Simulation summary

DFT-r2SCAN gives RhGeSe in P2_1 an E_hull of 60 meV per atom, a cohesive energy of the solid of 4.47 eV/atom and a calculated density of 7.88 g/cc.
DFT-r2SCAN predicts that ScHf3N2 in P-3m1 has a Hf quadrupolar coupling constant C_Q (absolute value) of 195 MHz and a highest NQR transition frequency for Hf of 38.9 MHz.
r²SCAN+D4 gives copper monotelluride (CuTe) in P3m1 a net magnetic moment μ of 0.00 μB per atom.
DFT-HSE06 gives the Zn 2p3/2 core level of ZnWO4 in P2/c a VBM-referenced binding energy (BE) of 1015.92 eV.
r²SCAN+U predicts that YbMnO4 in I4_1/amd has an abs(m_spin) on Yb (SOC) of 0.73 Bohr magnetons, an abs(m_spin) on Mn (SOC) of 1.53 Bohr magnetons and a net spin moment with SOC of 1.13 μB per formula unit.
r²SCAN+rVV10 gives amorphous IWO (In:W = 91:9) (remark: a learned potential made the glass) a Cahill–Pohl κ_min at 300 K of 0.86 W/mK, a high-temperature amorphous limit of thermal conductivity (Cahill–Pohl) of 0.95 W/mK, a compressional wave velocity of 4.77 km/s and a v_T of 2.37 km/s.
DFT-r2SCAN predicts that CuMg4O5 in C2/m has a net magnetic moment μ of 0.00 μB per atom.
DFT-r2SCAN predicts that CaRuAs2 in P4/nmm has an interband part of Im ε(ω) at a photon energy of 0.5 eV of 6.2, an interband part of Im ε(ω) at a photon energy of 0.75 eV of 22, an interband part of Im ε(ω) at a photon energy of 1 eV of 10, an interband part of Im ε(ω) at a photon energy of 1.25 eV of 8.5, an interband part of Im ε(ω) at a photon energy of 1.5 eV of 11 and an interband part of Im ε(ω) at a photon energy of 2 eV of 17.
DFT-r2SCAN gives pentasodium aluminate (Na5AlO4) in Pmmn a bulk modulus of 63 GPa.
r²SCAN+rVV10 gives the Sc(0001)/ML GaS junction (remark: the sheet didn't stay whole) an unrelaxed separation energy per unit area of 5.283 J m⁻², a sheet-to-surface distance of 1.829 Å, a work function Φ of the contact of 3.748 eV and a shift of the vacuum level caused by the 2D overlayer of 1.275 eV.
TM gives cubic perovskite strontium metasilicate (-1.5% [110] uniaxial strain) a strain energy E_s of 3.162 meV per atom and an applied uniaxial stress (σ > 0 for tension) of -6.389 GPa.
DFT-r2SCAN predicts that scheelite-type sodium lanthanum tungstate in I-4 has a C16 of 14.9 GPa.
r²SCAN+U predicts that RbFe5Ti5F36 in P2/m (remark: the magnetic order is undecided) has a net magnetic moment μ of 0.11 μB per atom.
DFT-HSE06 gives a substitutional As impurity at the Se site in Ge4Se9 in Pca2_1 (site at 0.15 0.3 0.09, multiplicity 4, Wyckoff letter a) a ZPL energy for hole capture by the -1 charge state of 1.49 eV, a relaxation energy for hole capture in charge state -1 of 0.31 eV, an average phonon energy ⟨ħω⟩ for hole trapping at a defect of charge -1 of 28 meV, a classical barrier for nonradiative hole capture in charge state -1 of 1.10 eV, a luminescence peak if a centre of charge -1 captures a hole radiatively of 1.18 eV and an emission FWHM at 300 K for hole capture in charge state -1 of 0.31 eV.
r²SCAN+rVV10 predicts that Tl2TeCl6 in Fm-3m (remark: has imaginary modes) has a frequency of the most unstable phonon mode of -34 cm-1 and a maximum phonon frequency of 305 cm-1.
DFT-r2SCAN gives YCuSn in P6_3mc (fixed ZrCuSn cell) a DOS within ~0.2 eV of E_F of 0.156 states/eV per atom.
DFT-r2SCAN predicts that Ba3Mg2Zn4 in C2/m has a ρλ product along the least favorable axis of 64.9 ×10⁻¹⁶ Ω m².
DFT-r2SCAN predicts that the (1 1 0) face of CsCl-type MgRh in Pm-3m has an E_surf of 1.71 J m⁻².
r²SCAN+rVV10 shifted to the HSE06 gap predicts that Np2ZrS6 in C2/m has a refractive index n for 589 nm light polarised at 32° to the c axis of 3.25, a n(589 nm) at 33° from the a axis of 3.66 and a n (E ∥ b, λ = 589 nm) of 4.03.
r²SCAN+rVV10 with HSE06 band edges gives a Ca vacancy defect in Ba2CaTe3 in P-3m1 (in the growth environment that most promotes this defect) a ΔH_f (E_F = E_VBM + E_g/2) of 1.38 eV.
DFT-r2SCAN gives EuPS3 in P2_1/c a bulk modulus of 34 GPa.
DFT-r2SCAN predicts that Y2ScRhGa3Sn2 in Amm2 has an interband part of Im ε(ω) at a photon energy of 0.5 eV of 19, an interband part of Im ε(ω) at a photon energy of 0.75 eV of 13, an interband part of Im ε(ω) at a photon energy of 1 eV of 18, an interband part of Im ε(ω) at a photon energy of 1.25 eV of 24, an interband part of Im ε(ω) at a photon energy of 1.5 eV of 30 and an interband part of Im ε(ω) at a photon energy of 2 eV of 21.
DFT-r2SCAN gives orthorhombic MgSiN2 in Pna21 a C44 of 132 GPa, a C55 of 93.7 GPa and a C66 of 140 GPa.
r²SCAN+rVV10 predicts that Ba6Pt2HI3 in C2/m has an average volume of barium atoms by Bader partitioning of 31.3 Å³, an average volume of platinum atoms by Bader partitioning of 42.6 Å³, an average volume of hydrogen atoms by Bader partitioning of 18.8 Å³ and an average volume of iodine atoms by Bader partitioning of 50.5 Å³.
DFT-r2SCAN gives the (1 0 0) face of B2 VRu in Pm-3m (outermost layer a half layer of Ru, subsurface V) an on-site magnetic moment μ of the outermost V atoms of 1.14 Bohr magnetons.
DFT-r2SCAN gives Y2Au2Si3 in Cmcm an interband part of Im ε(ω) at a photon energy of 0.5 eV of 40, an interband part of Im ε(ω) at a photon energy of 0.75 eV of 31, an interband part of Im ε(ω) at a photon energy of 1 eV of 28, an interband part of Im ε(ω) at a photon energy of 1.25 eV of 26, an interband part of Im ε(ω) at a photon energy of 1.5 eV of 25 and an interband part of Im ε(ω) at a photon energy of 2 eV of 23.
DFT-r2SCAN gives RaAl2O4 in P6_322 an E_hull of 0.0 meV per atom, a cohesive energy of the solid of 6.15 eV/atom, a calculated density of 5.28 g/cc and a ΔH_f (incl. SOC) of -3.289 eV/atom.
r²SCAN with HSE06 band edges gives an O vacancy defect in MgGa4O7 in C2/c (4e site (0, 0.45, 0.25)) (remark: further charges may be stable) a trap level E_t − E_v (+2/0) of 2.85 eV and a trap depth E_c − E_t (+2/0) of 1.66 eV.
r²SCAN+rVV10 predicts that C15H10N2OS in P-1 has a DOS effective mass m_d* of the conduction band of 4.0 mₑ, a N_c at 300 K of 2e+20 per cm³, a gap to the next-higher conduction band of 0.14 eV, a hole mass of 4.0 mₑ, a m*_DOS,h of 4.8 mₑ and an effective density of states for holes at T = 300 K of 2.6e+20 per cm³.
r²SCAN with HSE06 band edges gives an Al antisite on the Cu site in CuAlGeS4 in I-4 a trap level E_t − E_v (0/-1) of 2.33 eV, a trap depth E_c − E_t (0/-1) of 0.64 eV, a trap level E_t − E_v (-1/-2) of 2.72 eV and a trap depth E_c − E_t (-1/-2) of 0.25 eV.
DFT-r2SCAN gives HfTiPdCu in P4mm a theoretical VBM–CBM gap of 0.00 eV.
rev-vdW-DF2+SOC gives CrCo5 in P4/mmm (remark: doubtful: it includes the strain energy of another functional's geometry) an energy per atom referenced to the Cmmm structure of 12.66 meV per atom.